formula & space group & system & method & remark & result \\
\hline
rhombohedral Sr$_{2}$Ti$_{7}$O$_{16}$ & R$\bar{3}$ & mobile electrons & r²SCAN + SOC & The electrons are so heavy that they may hop rather than move in bands, which the calculation assumes & S at carrier concentration 1e+18 cm⁻³ and T = 600 K -862 μV K⁻¹; S at carrier concentration 1e+19 cm⁻³ and T = 600 K -664 μV K⁻¹; S at carrier concentration 1e+20 cm⁻³ and T = 600 K -465 μV K⁻¹; S at carrier concentration 1e+21 cm⁻³ and T = 600 K -265 μV K⁻¹ \\
D023 Pd$_{3}$In & - & absolute temperature 600 K & r²SCAN & - & wavenumber below which vibrational modes carry 50% of the heat current 80 cm-1; wavenumber below which vibrational modes carry 90% of the heat current 149 cm-1 \\